r2SCAN meta-GGA gives the neutral point defect V_Ge (site 1 of 12) in ordered Sn0.125Ge0.75Si0.125 in Cm (32-atom simulation cell) an avg. 1NN radial relaxation around the defect (+ outward, − inward) of -0.480 Å and a largest displacement of a host atom of 1.938 Å.
r2SCAN meta-GGA gives a neutral Sn-on-Bi antisite in Au2In2SnBi in R3m (24-atom cell) (remark: doubtful: the result may have an error that comes from the set-up or the analysis) an avg. 1NN radial relaxation around the defect (+ outward, − inward) of -0.053 Å.
r2SCAN+D3(BJ) predicts that the neutral point defect V_Zr in ordered ZrBr2.5Cl0.5 in Amm2 (32-atom simulation cell) has an avg. 1NN radial relaxation around the defect (+ outward, − inward) of -0.061 Å and a largest displacement of a host atom of 0.447 Å.
DFT (PBEsol) gives a neutral Ni-on-Ti antisite in Ti2Ni9Zn in P4/mmm (48-atom cell) an avg. 1NN radial relaxation around the defect (+ outward, − inward) of -0.033 Å and a largest displacement of a host atom of 0.041 Å.
DFT (PBEsol) predicts that the neutral point defect V_O in Ba3Bi4O12 in Im-3 (38-atom simulation cell) has an avg. 1NN radial relaxation around the defect (+ outward, − inward) of 0.051 Å and a largest displacement of a host atom of 0.500 Å.
r2SCAN meta-GGA gives the neutral point defect Ge_Tl in Tl2Cu2GeTe4 in Fmm2 (36-atom simulation cell) an avg. 1NN radial relaxation around the defect (+ outward, − inward) of -0.018 Å and a largest displacement of a host atom of 0.196 Å.
r2SCAN meta-GGA predicts that the neutral point defect V_Mo in Nb2MoRu9 in P4/mmm (48-atom simulation cell) has an avg. 1NN radial relaxation around the defect (+ outward, − inward) of -0.074 Å and a largest displacement of a host atom of 0.095 Å.